Calculated properties

When K2AsTe2 (space group Pnma) is calculated with r²SCAN+rVV10, the electron density of states mass is 1.1 m_e, the effective density of conduction states at 300 K is 3.1e+19 per cm³, the distance to the next conduction band is 0.00 eV, the hole mass is 0.69 m_e, the hole density of states mass is 1.2 m_e and the effective density of valence states at 300 K is 3.2e+19 per cm³.
We ran r²SCAN with spin–orbit coupling on trigonal BaSi2 (space group P-3m1) (remark: The undoped crystal's own electrons and holes change the coefficient by 10 μV/K or more up to 10²¹ per cm³ at 300 K, up to 10²¹ at 600 K and up to 10²¹ at 900 K, and the second set's often at heavier doping and lower temperature too. Those values, of which some even have their sign reversed, hang on the overlap, and on giving electrons and holes the same relaxation time. r2SCAN can close a real gap. HSE06 gives these bands no gap) and found that its undoped Seebeck coefficient (300 K) is -1 μV/K, its undoped Seebeck coefficient (600 K) is -3 μV/K and its undoped Seebeck coefficient (900 K) is -7 μV/K.
When cubic SrCa3O4 (space group Pm-3m) is calculated with diffusion Monte Carlo on cohesion (with LDA's fixed nodes, against r²SCAN), the correction by diffusion Monte Carlo to the cohesive energy is -0.15 eV per atom.
When Be incorporated on the B sublattice (Be_B) in tetragonal CuBO2 (space group I-42d) (in the growth environment that most promotes this defect) is calculated with r²SCAN with HSE06 band edges (remark: further charges may be stable; Its formation energy is below zero at every Fermi level, so either the crystal takes up this defect in bulk, or a competing phase that would limit it isn't listed), the formation energy with Fermi level in mid gap is -1.19 eV.
We ran r2SCAN meta-GGA on the Mössbauer hyperfine parameters of 193Ir in orthorhombic Ba14SrIr (space group Imm2) and found that its isomer shift against Ir metal (Ir) is 2.16 mm/s.
We ran DFT-LDA on rhombohedral RbBrI6 (space group R-3m) (remark: without LO-TO splitting) and found that its top optical phonon is 192 cm⁻¹.
When tetragonal ScZn2Ge (space group P4/mmm) is calculated with r2SCAN meta-GGA, the reflectance (450 nm) is 65 %, the reflectance (550 nm) is 66 %, the reflectance (633 nm) is 65 % and the reflectance (650 nm) is 65 %.
When Sr2Ti13O22 (space group C2) is calculated with r²SCAN+U shifted to the HSE06 gap, the refractive index at 589 nm (at 26° from c) is 2.80, the refractive index at 589 nm (along b) is 3.35 and the refractive index at 589 nm (at 26° from a) is 3.37.
When Ti2O(PO4)2 (space group P-1) is calculated with r2SCAN meta-GGA, the electrons per atom (filled shells, Ti 3d) is 2.0, the band centre from the valence band top (filled shells, Ti 3d) is -3.29 eV, the electrons per atom (filled shells, P 3p) is 1.0, the band centre from the valence band top (filled shells, P 3p) is -5.10 eV, the electrons per atom (filled shells, O 2p) is 4.9 and the band centre from the valence band top (filled shells, O 2p) is -2.67 eV.
When SrLaAgS3 (space group Pnma) is calculated with r2SCAN meta-GGA, the electrons per atom (filled shells, Ag 4d) is 9.8, the band centre from the valence band top (filled shells, Ag 4d) is -3.80 eV, the electrons per atom (filled shells, La 5d) is 1.7, the electrons per atom (filled shells, La 4f) is 0.2, the band centre from the valence band top (filled shells, La 4f) is -1.45 eV and the electrons per atom (filled shells, S 3p) is 5.0.
When monoclinic BaMo2O3(PO4)(P2O7) (space group Cc) is calculated with r²SCAN+U, the mean electron mass is 11.00 electron masses.
We ran r2SCAN meta-GGA on monoclinic Ni8GeAs2 (space group C2/m) and found that its absorption of a small sphere in water (400 to 700 nm) is 20 μm²/μm³ and its absorption of a small sphere in water (700 to 1350 nm) is 4.9 μm²/μm³.
We ran PET-MAD-S 1.6 (machine-learned potential) on 1T-PdSe2 (space group P-3m1) and found that its lowest optical phonon at the zone centre (negative if imaginary) is 130.7 cm⁻¹.
When rock-salt RbBr is calculated with BEEF-vdW, the calculated band gap is 4.21 eV. In experiments on it, the band gap is 7.4 eV (rocksalt).
We ran r²SCAN+U on triclinic Co(SO4)F (space group P-1) (at a temperature of 300 K) and found that its frequency below which heat is carried (50%) is 73 cm-1 and its frequency below which heat is carried (90%) is 249 cm-1.
We ran r²SCAN+rVV10 on hexagonal Ba3ScTe5 (space group P6_3/mcm) and found that its daylight through a 10 nm film is 62 %, its width of hyperbolic range is 0.79 eV and its mean interband ε2 from 800 to 2500 nm is 1.2.